Computed values

InMgZn [F$\bar{4}$3m] by PET-OMat-S (machine-learned potential) -> conventional cell volume 269.0 Å³, number of formula units Z 4
N$_{3}$Nb$_{2}$Ti [Cm] by PET-OMAD-S (machine-learned potential) -> conventional cell volume 123.2 Å³, number of formula units Z 2, volume per atom 10.27 Å³
CaO$_{2}$Zn [R$\bar{3}$m] by rigid-ion Morse (force field) -> conventional cell volume (hexagonal axes) 135.1 Å³, number of formula units Z 3, volume per atom 11.26 Å³
Ni$_{16}$O$_{48}$Sn$_{15}$W [R3] by r2SCAN+U -> conventional cell volume (hexagonal axes, Z = 3) 2674 Å³
TlGeCl3 [R3c] by r2SCAN+rVV10 -> conventional cell volume (hexagonal axes) 847.8 Å³, number of formula units Z 6, volume per atom 28.26 Å³
ZrPtGe [F-43m] by GGA-PBEsol -> conventional cell volume 230.7 Å³, number of atoms in the cell 12
B1 holmium mononitride by MS2 -> conventional cell volume 112.5 Å³, number of atoms in the cell 8
SrHfP2 [R-3m] by r2SCAN meta-GGA -> conventional cell volume (hexagonal axes) 272.8 Å³, number of atoms in the cell 12